According to PET-OMat-S (machine-learned potential), Nb (space group Cccm) has a conventional cell volume of 225.2 Å³, a number of atoms in the cell of 12 and a volume per atom of 18.76 Å³.
At the SevenNet-0 (machine-learned potential) level, Li3SmBi2 (space group P-3m1) shows a unit cell volume of 141.9 Å³, a number of formula units Z of 1 and a volume per atom of 23.65 Å³.
According to HSE06 hybrid DFT, Sn2Ge3Se6 (space group C2) has a cell volume of 580.9 Å³ and a number of formula units Z of 2.
According to DFT-LDA, MoNbS4 (space group P2/m) has a unit cell volume (Z = 1) of 104.6 Å³.